Simulation summary

formula  space group  theory  result
VPt3  Fmmm  PET-OMat-S (machine-learned potential)  conventional cell volume 238.9 Å³; number of atoms in the cell 16
La2CoSi3  No. 191  r2SCAN  conventional cell volume (Z = 2) 251.0 Å³
kagome LuMn6Sn6  No. 191  MACE-MPA-0 (machine-learned potential)  conventional cell volume 236.7 Å³; number of formula units Z 1
Zr3SiO  No. 63  MACE-MPA-0 (machine-learned potential)  conventional cell volume 333.6 Å³; number of formula units Z 4
WMoS4  No. 6  PET-OMAD-S+D3(BJ) (machine-learned potential)  conventional cell volume 97.91 Å³; number of atoms in the cell 6
TaAl3  No. 225  r2SCAN+SOC  conventional cell volume 257.5 Å³; number of atoms in the cell 16
YCoGa2  No. 63  r2SCAN  conventional cell volume 274.2 Å³; number of formula units Z 4; volume per atom 17.14 Å³
BaCr2O6  No. 63  r2SCAN+U  conventional cell volume 517.0 Å³; number of formula units Z 4